First-principles data

r2SCAN+D3(BJ) gives monoclinic V4C2As3P (#6) (remark: doubtful: the cell and its end members may not have kept one structure) an energy of mixing from V2CAs2 and V2CP2 in the R-3m structure of 38.19 meV/atom.
r2SCAN+SOC predicts that holes in the valence band of monoclinic BeMgSe2 (#8) has a Seebeck coefficient at 600 K (doping 1e+18 per cm³) of 625 μV/K, a Seebeck coefficient at 600 K (doping 1e+19 per cm³) of 428 μV/K, a Seebeck coefficient at 600 K (doping 1e+20 per cm³) of 243 μV/K and a Seebeck coefficient at 600 K (doping 1e+21 per cm³) of 106 μV/K.